DFT results

We ran DFT (PBEsol) on FeCoPtNi (space group R3m) (remark: another spin order may be lower) and found that its magnetic moment per formula unit is 5.23 μB.
We ran r2SCAN+rVV10 on orthorhombic SiS2 and found that its net magnetic moment is 0.00 μB per formula unit.
We ran r2SCAN+rVV10 on rhombohedral BiScN2 (space group R-3m) and found that its total magnetic moment is 0.00 μB per formula unit.
When pyrophanite (MnTiO3) (space group R-3) is calculated with SCAN, the net moment is 0.00 μB/formula unit.
We ran DFT (r2SCAN) on PbNd2Si2S8 (space group Cc) (remark: 4f moments left out) and found that its total spin moment is 0.00 μB/formula unit.
When triclinic CaUZr22O24N16 (space group P1) is calculated with r2SCANh, the magnetic moment is 0.00 μB/formula unit.
We ran DFT (r2SCAN) on monoclinic Sc3MgN (space group Cm) and found that its total magnetization is 0.70 μB per formula unit.
We ran DFT (r2SCAN) on tetragonal KTlBr2 (space group P4/mmm) and found that its net moment is 0.00 μB/formula unit.
When monoclinic Sn3(SO4)2(SeO4)4 (space group P2_1/c) is calculated with r2SCAN+rVV10, the total spin moment is 0.00 μB/formula unit.
We ran r2SCAN+rVV10 on CuAu2GeP2 (space group P21/c) and found that its magnetic moment is 0.00 μB/formula unit.
When Ni2Zn2Ga (space group I4/mmm) is calculated with DFT (r2SCAN), the total magnetic moment per formula unit is 0.00 μB.
We ran DFT (r2SCAN) on cubic LiCu4In (space group F-43m) and found that its net moment is 0.00 μB/formula unit.
We ran HSE06+D3 on rhombohedral Sn2TeI2 (space group R-3m) and found that its total magnetic moment is 0.00 μB per formula unit.
We ran r2SCAN+rVV10 on tetragonal LiIn2PS2 (space group I-4m2) and found that its net moment is 0.00 μB/formula unit.
When trigonal Ni7Mn8O24 (space group P-3) is calculated with hybrid DFT (HSE06), the magnetic moment is 8.00 μB/formula unit.
We ran DFT (r2SCAN) on hexagonal NaBr (space group P6_3/mmc) and found that its net moment per formula unit is 0.00 μB.
We ran DFT (r2SCAN) on orthorhombic La2Fe2S5 (space group Cmc2_1) and found that its net moment per formula unit is 0.00 μB.
When scheelite-type HfSiO4 is calculated with DFT (r2SCAN), the net magnetic moment is 0.00 μB per formula unit.
When Zn2HfO4 (space group Fd-3m) is calculated with DFT (r2SCAN), the magnetic moment is 0.00 μB/formula unit.
We ran DFT (PBEsol) on CeScSi (space group I4/mmm) and found that its total spin moment per formula unit is 1.04 μB.
We ran hybrid DFT (HSE06) on rhombohedral AgTaWO6 (space group R3) and found that its magnetic moment per formula unit is 0.00 μB.
We ran PBEsol+U on EuZnSi (space group P63/mmc) and found that its magnetic moment per formula unit is 7.06 μB.
We ran DFT (r2SCAN) on cubic Pd4Zn3Si (space group Im-3m) and found that its net moment per formula unit is 0.00 μB.
When rhombohedral CoNi3O6 (space group R3) is calculated with DFT (PBE), the total magnetic moment is 2.97 μB per formula unit.
When orthorhombic Na2O2 (space group Immm) is calculated with DFT (PBE), the total magnetic moment per formula unit is 0.00 μB.
When monoclinic Sc3Hf11C13 (space group P2/m) is calculated with DFT (r2SCAN), the total magnetic moment per formula unit is 0.00 μB.
We ran DFT (r2SCAN) on KTi4S8 (space group R-3m) (remark: the magnetic order is undecided) and found that its total magnetic moment is 0.56 μB/formula unit.
When LaNiAs2 (space group I-4m2) is calculated with DFT (r2SCAN), the total spin moment is 0.00 μB/formula unit.
When hexagonal RbAlP (space group P6_3/mmc) is calculated with DFT (r2SCAN), the magnetic moment is 0.00 μB per formula unit.
When cubic Cu3O4 (space group Fd-3m) is calculated with DFT (PBEsol) (remark: other calculations of this phase find no net moment), the net moment is 2.11 μB/formula unit.
We ran r2SCAN+rVV10 on monoclinic AgPS3 (space group C2/m) and found that its magnetic moment is 0.00 μB per formula unit.
We ran DFT (r2SCAN) on tetragonal Sr2MnTiO6 (space group P4/mmm) and found that its magnetic moment is 0.00 μB per formula unit.